| formula | space group | case | functional | result | lab value |
|---|---|---|---|---|---|
| wurtzite CdTe | P63mc | (21-30) surface, ending in CdTe over CdTe, from the bulk band edges | HSE06 | surface IP 5.71 eV | CdTe (F-43m): surface ionisation energy 5.8 eV |
| SrRh₂F₁₁(110) surface | I4/mcm | terminated by 4 F, with Rh₂F₄ beneath, from the bulk band edges | r²SCAN | surface IP 8.95 eV | - |
| Zn₂Ge₃O₈(210) surface | P4₃32 | O-terminated, with a half layer of Zn and Ge₂O₃ beneath, from the bulk band edges | HSE06 | surface IP 8.55 eV | - |
| ordered Cd₀.₅Zn₀.₅S(102) surface | I4̄2d | - | r2SCAN+rVV10 | surface IP 6.28 eV | - |
| BiNiTeO6 | P-31c | (10-12) surface, ending in 2 O over 2 O and NiTe, from the bulk band edges | r²SCAN | surface IP 6.66 eV | - |
| KNbSe₂(0001) surface | P6₃/mmc | - | r²SCAN | surface IP 1.97 eV | - |
| YScCSe(112̄0) surface | R3m | film thickness 8.9 Å | HSE06 | surface IP 4.19 eV | - |
| Al(IO₃)₃(112̄0) surface | P6₃ | terminated by a half layer of Al, with O beneath, from the bulk band edges | HSE06 | surface IP 8.79 eV | - |
| ordered MgSn₀.₅Si₀.₅P₂(110) surface | I4̄ | P-terminated, with MgSn beneath, from the bulk band edges | r²SCAN | surface IP 5.65 eV | - |
| Fe₂P₃O₁₀(010) surface | P2₁/m | - | r2SCAN+U | surface IP 6.16 eV | - |
| chalcopyrite BeGeAs₂(001) surface | - | terminated by a half layer of As, with BeGe beneath, from the bulk band edges | r²SCAN | surface IP 5.31 eV | - |
| Li₄Ca₂MgSi₂N₆(201̄) surface | C2/m | Li₂Si-terminated, with 2 N beneath, from the bulk band edges | r²SCAN | surface IP 3.33 eV | - |
| SrHgO₂ | - | slab model of the (112̄0) surface, around 12 Å in thickness | PBEsol | IP 4.46 eV | - |
| Nb2Ru3Ge2 | R3m | (10-11) surface, ending in half a plane of Ge over Ru, Nb, Ru, Ge and Ru, from the bulk band edges | r²SCAN | surface IP 4.41 eV | - |
| Pb₂TaRuO₆(112̄0) surface | R3̄ | film thickness 5.6 Å | PBEsol | surface IP 4.11 eV | - |
| Ba₄ZrO₆(101̄1) surface | R3̄c | O-terminated, with 2 Ba beneath, from the bulk band edges | HSE06 | surface IP 3.94 eV | - |
| Cs₄KSiBiAs₂(001) surface | P2₁/m | - | r²SCAN | surface IP 1.95 eV | - |
| SrMnTeO₆(0001) surface | P312 | - | r²SCAN | surface IP 4.00 eV | - |
| KLiO(100) surface | Cmce | - | r²SCAN | surface IP 1.80 eV | - |
| Zn₄P₆N₁₂S(110) surface | I4̄3m | terminated by a half layer of P, with 2 N beneath, from the bulk band edges | HSE06 | surface IP 7.85 eV | - |
| CH₃O₃PPb(101̄0) surface | R3̄ | terminated by H (out of H₂O), with H, HC (out of H₃CPO), H, H, CO, O (out of HO), H₂P (out of H₂CP), Pb, O, HO (out of H₂O) and CO beneath, from the bulk band edges | r2SCAN+rVV10 | surface IP 6.32 eV | - |
| CaNi(CO₃)₂(011̄2) surface | R3̄ | C-terminated, with O beneath, from the bulk band edges | r2SCAN+U | surface IP 7.39 eV | - |
| Ca₂H₃Br(112̄0) surface | P3̄m1 | film thickness 11.6 Å | r²SCAN | surface IP 3.57 eV | - |
| Rb₂CrO₄(010) surface | Pnma | O-terminated, with Rb₂CrO₂ beneath, from the bulk band edges | r²SCAN | surface IP 6.64 eV | - |